Calculated properties

Within LDA, ScAl2CNO in R-3m is found to have a unit cell volume (hexagonal axes) of 390.8 Å³ and a number of formula units Z of 6.
Ca₃Zn₅Ge in No. 12 was studied in r²SCAN, where its unit cell volume (Z = 4) equals 740.5 Å³.
Sc₃AsS₃ in No. 221 was studied in r2SCAN+rVV10, where its cell volume equals 143.6 Å³ and its number of atoms in the cell equals 7.
KNbH3 in Pm-3m was studied in PET-OMat-S (machine-learned potential), where its conventional cell volume equals 66.75 Å³, its number of atoms in the cell equals 5 and its volume per atom equals 13.35 Å³.
Within vdW-DF, PbGe8Si3 in P3m1 is found to have a cell volume of 313.7 Å³ and a number of atoms in the cell of 12.
Within rev-vdW-DF2, Bi₂TeSeS in No. 12 is found to have a unit cell volume of 597.8 Å³ and a number of formula units Z of 4.
Ta₂CrOs in No. 225 was studied in r²SCAN, where its cell volume V equals 245.3 Å³, its number of formula units Z equals 4 and its volume per atom equals 15.33 Å³.
CSi7 in P-43m was studied in PBE, where its cell volume V (Z = 1) equals 140.8 Å³.
Within rVV10, L12 FePd₃ is found to have a unit cell volume (Z = 1) of 60.16 Å³.
Hf3ZrO8 in P1 was studied in r²SCAN, where its conventional cell volume (12 atoms) equals 139.2 Å³.
TiTaRu₂ in No. 123 was studied in PBE, where its cell volume (Z = 1) equals 60.98 Å³ and its volume per atom equals 15.24 Å³.
Within TPSSh, CuAuZnSnSe4 in I-4 is found to have a unit cell volume (16 atoms) of 396.9 Å³.
Within PBE, HfPdGa in No. 190 is found to have a volume of the unit cell of 313.6 Å³ and a number of atoms in the cell of 18.
Pt₈Ge in No. 162 was studied in r²SCAN, where its unit cell volume (Z = 1) equals 137.2 Å³ and its volume per atom equals 15.24 Å³.
Within SevenNet-0 (machine-learned potential), CaCu2Sn2 in I4/mmm is found to have a conventional cell volume of 217.1 Å³ and a number of formula units Z of 2.
SrCa4Mg in P4/mmm was studied in LDA+U, where its conventional cell volume (Z = 1) equals 220.8 Å³.
Within HSE06, AuAg in No. 11 is found to have a unit cell volume of 70.44 Å³, a number of formula units Z of 2 and a volume per atom of 17.61 Å³.
Sb₃S₂ in No. 166 was studied in HSE06, where its conventional cell volume (hexagonal axes, Z = 3) equals 387.5 Å³ and its volume per atom equals 25.84 Å³.
Within r²SCAN, In(SeO4)(OH) in Cc is found to have a unit-cell volume (Z = 4) of 427.2 Å³ and a volume per atom of 13.35 Å³.
Within PBEsol, Ca₂Ag₂SeTeF₂ in No. 99 is found to have a conventional cell volume (Z = 1) of 151.2 Å³.
Within PBEsol, ScZrRu₃Ni₃ in No. 115 is found to have a conventional cell volume (8 atoms) of 109.1 Å³.
UBi in Fm-3m was studied in SevenNet-l3i5 (machine-learned potential), where its unit-cell volume (8 atoms) equals 257.8 Å³.
Within r²SCAN, α-ZrSi in Pnma is found to have a unit cell volume of 141.3 Å³ and a number of atoms in the cell of 8.
Within r²SCAN, Rb₂HfF₆ in No. 164 is found to have a unit-cell volume (9 atoms) of 154.1 Å³ and a volume per atom of 17.12 Å³.
MgRuGe₂ in No. 63 was studied in r²SCAN, where its unit cell volume (Z = 4) equals 254.4 Å³.
Within PBE, H4FeO2Cl2 in C2/m is found to have a volume of the unit cell of 236.0 Å³ and a number of atoms in the cell of 18.
Within PBEsol, Sr2OsRhO6 in R-3 is found to have a volume of the conventional unit cell (hexagonal axes) of 362.9 Å³ and a number of formula units Z of 3.
KMo₃Se₃ in No. 176 was studied in LDA, where its unit-cell volume (Z = 2) equals 297.9 Å³.
SrRhGa₄ in No. 51 was studied in r²SCAN, where its unit cell volume equals 232.3 Å³, its number of formula units Z equals 2 and its volume per atom equals 19.36 Å³.
Ba₆Rh₂AsBr₃ in No. 12 was studied in r2SCAN+rVV10, where its conventional cell volume equals 852.2 Å³ and its number of atoms in the cell equals 24.
alpha-Sr₂VO₄ was studied in MACE-MPA-0 (machine-learned potential), where its conventional cell volume (14 atoms) equals 192.4 Å³.
cubic GaSb was studied in r2SCAN+D4, where its volume of the unit cell equals 227.5 Å³, its number of atoms in the cell equals 8 and its volume per atom equals 28.44 Å³.